DFT (PBEsol) gives KZnCl3 [Pm-3m] a volume of the conventional unit cell (5 atoms) of 115.3 Å³.
r2SCAN meta-GGA gives antiperovskite Ca3AuN a volume of the conventional unit cell of 111.0 Å³ and a number of atoms in the cell of 5.
PET-OMAD-S (machine-learned potential) gives HfZr2NbN4 [P-6m2] a volume of the conventional unit cell (8 atoms) of 90.27 Å³.
DFT (PBEsol) gives Cu2WMoO8 [P-1] a volume of the conventional unit cell of 265.4 Å³, a number of formula units Z of 2 and a volume per atom of 11.06 Å³.
DFT (PBEsol) gives VNbCO [P3m1] a volume of the conventional unit cell of 39.44 Å³, a number of formula units Z of 1 and a volume per atom of 9.860 Å³.
HSE12s gives Sn3Si6C [Imm2] a volume of the conventional unit cell of 431.5 Å³ and a number of atoms in the cell of 20.
AM05 gives Laves phase CsBi2 a volume of the conventional unit cell of 899.3 Å³ and a number of atoms in the cell of 24.
DFT (PBEsol) predicts that Hf2Ir2CoNiAl2 [P-4m2] has a volume of the conventional unit cell (8 atoms) of 116.5 Å³.
DFT-LDA predicts that MgCd3S2Se2 [Amm2] has a volume of the conventional unit cell of 398.7 Å³ and a number of formula units Z of 2.
DFT (PBEsol) gives AuCu2InSn4 [P-3m1] a volume of the conventional unit cell (8 atoms) of 173.0 Å³.
r2SCAN meta-GGA gives ordered Hg0.5Zn0.5Te [I-42d] a volume of the conventional unit cell of 508.2 Å³ and a number of atoms in the cell of 16.
r2SCAN meta-GGA predicts that BaSrAg4S4 [C2/m] has a volume of the conventional unit cell of 465.0 Å³, a number of formula units Z of 2 and a volume per atom of 23.25 Å³.
DFT-LDA gives KTl2Bi3S6 [C2/m] a volume of the conventional unit cell of 619.8 Å³ and a number of formula units Z of 2.
r2SCAN+rVV10 predicts that KSnF3 [R3c] has a volume of the conventional unit cell (hexagonal axes, 30 atoms) of 563.4 Å³ and a volume per atom of 18.78 Å³.
PET-OMat-S (machine-learned potential) predicts that ordered In0.4Al0.6P [Imm2] has a volume of the conventional unit cell of 457.3 Å³ and a number of atoms in the cell of 20.
PET-MAD-S 1.6 (machine-learned potential) gives HfTiRuZn [I4/mmm] a volume of the conventional unit cell of 260.5 Å³ and a number of atoms in the cell of 16.